Computed values

Q: What does PET-OMat-S (machine-learned potential) give for trigonal Se in P3121?
A: The unit cell volume is 89.54 Å³ and the number of atoms in the cell is 3.

Task: estimate the optB88-vdW result for ScAgSe2 in R3m.
Answer: unit cell volume (hexagonal axes) 290.7 Å³, number of formula units Z 3 and volume per atom 24.22 Å³

Task: estimate the HSE06 result for O3-NaRhO2.
Answer: unit cell volume (hexagonal axes, Z = 3) 128.3 Å³

Task: estimate the r²SCAN+rVV10 result for Bi2PN in P1.
Answer: unit cell volume (80 atoms) 1957 Å³

Q: What does r²SCAN+rVV10 give for Cs2PdI4 in P4/mmm?
A: The unit cell volume is 342.8 Å³ and the number of atoms in the cell is 7.

Q: What does r²SCAN give for Ta3W2 in R-3m?
A: The unit cell volume (hexagonal axes) is 256.0 Å³ and the number of formula units Z is 3.

Q: What does r²SCAN+rVV10 give for Pb2GeI6 in R-3m?
A: The unit cell volume (hexagonal axes, 27 atoms) is 1077 Å³ and the volume per atom is 39.89 Å³.

Q: What does r²SCAN+rVV10 give for Na3Pm2HoSe6 in C2/m?
A: The unit cell volume (24 atoms) is 621.8 Å³.

Q: What does PBE give for BaPbTiSnO6 in P4/nmm?
A: The unit cell volume (Z = 2) is 270.0 Å³.

Q: What does r²SCAN give for EuZn2Sb2 in P-3m1?
A: The unit cell volume is 131.9 Å³ and the number of formula units Z is 1.

Q: What does r²SCANh give for MnF3 in C2/m?
A: The unit cell volume (16 atoms) is 189.6 Å³.

Task: estimate the PBEsol result for ordered MoGe0.5Si1.5 in P4/mmm.
Answer: unit cell volume (12 atoms) 163.8 Å³ and volume per atom 13.65 Å³

Task: estimate the GFN1-xTB (tight binding) result for Ga2Al3As4Sb in R3m.
Answer: unit cell volume (hexagonal axes) 700.5 Å³, number of formula units Z 3 and volume per atom 23.35 Å³

Task: estimate the PET-OMat-S+D3(BJ) (machine-learned potential) result for AlB3As4 in P-6m2.
Answer: unit cell volume (8 atoms) 164.4 Å³

Task: estimate the HSE06 result for La2SbTe in R3m.
Answer: unit cell volume (hexagonal axes) 417.5 Å³ and number of atoms in the cell 12

Q: What does r²SCAN+rVV10 give for W3Si4 in I4/mmm?
A: The unit cell volume is 191.4 Å³ and the number of atoms in the cell is 14.

Q: What does PBEsol give for Nb8Ti3AlMo4 in Pm-3m?
A: The unit cell volume (Z = 1) is 263.6 Å³.

Task: estimate the r²SCAN result for SrTi2SnO6 in I4mm.
Answer: unit cell volume (20 atoms) 255.0 Å³

Q: What does PET-MAD-S 1.6 (machine-learned potential) give for VMoN2 in P-6m2?
A: The unit cell volume is 37.27 Å³ and the number of atoms in the cell is 4.

Q: What does r²SCAN+U give for MgFe3B8O16 in P2?
A: The unit cell volume (28 atoms) is 225.4 Å³.

Task: estimate the r²SCAN result for CsLuO2 in P63/mmc.
Answer: unit cell volume 141.2 Å³ and number of formula units Z 2

Q: What does PBEsol give for Sr2HgGe in Fm-3m?
A: The unit cell volume (16 atoms) is 456.6 Å³.

Q: What does HSE06 give for CdVPd2 in P4/mmm?
A: The unit cell volume (4 atoms) is 61.27 Å³.

Q: What does PBEsol give for Y3InGa3AlN8 in C222?
A: The unit cell volume is 375.2 Å³ and the number of atoms in the cell is 32.

Q: What does HISS give for Ta4NbMoC3 in P3m1?
A: The unit cell volume is 120.5 Å³ and the number of formula units Z is 1.

Q: What does PBE give for TiVO4 in I-4m2?
A: The unit cell volume (12 atoms) is 136.2 Å³.

Task: estimate the r²SCAN result for Pb2Ac2O7 in Fd-3m.
Answer: unit cell volume (88 atoms) 1412 Å³ and volume per atom 16.05 Å³

Q: What does PET-OMat-S (machine-learned potential) give for ZrTi2PdSi4 in Pm?
A: The unit cell volume (Z = 1) is 125.7 Å³.

Q: What does r²SCAN give for ordered Ta0.5Nb0.5AlF5 in C2/m?
A: The unit cell volume is 343.6 Å³ and the number of atoms in the cell is 28.

Q: What does r²SCAN give for Cs3AuGe4 in Pmmn?
A: The unit cell volume (16 atoms) is 587.9 Å³.

Task: estimate the SevenNet-l3i5+D3(BJ) (machine-learned potential) result for LiO2F in P42/ncm.
Answer: unit cell volume (Z = 4) 225.6 Å³

Q: What does r²SCAN give for TaV4Mo3 in P4/mmm?
A: The unit cell volume is 116.8 Å³ and the number of formula units Z is 1.